DFT results

r2SCAN+rVV10 run on AgNaNpSe3 (Cmcm) finished: cohesive energy (E_coh) = 4.08 eV/atom, calculated density = 6.70 g/cm³, formation enthalpy with spin-orbit coupling = -1.187 eV/atom
DFT (r2SCAN) run on La2MgY (Imm2) finished: cohesive energy (E_coh) = 3.45 eV/atom, calculated density = 4.86 g/cm³